Calculated properties

Task: estimate the r2SCAN meta-GGA result for rhombohedral BaPd₁₂Ge₆ (R3̄m).
Answer: average Bader volume per Ba atom 27.2 Å^3, average Bader volume per Pd atom 18.3 Å^3 and average Bader volume per Ge atom 14.0 Å^3

Task: estimate the r2SCAN meta-GGA result for rhombohedral CaAu₄Zn₂Sn (R3̄m).
Answer: average Bader volume per Ca atom 13.8 Å^3, average Bader volume per Au atom 24.9 Å^3, average Bader volume per Zn atom 14.2 Å^3 and average Bader volume per Sn atom 20.6 Å^3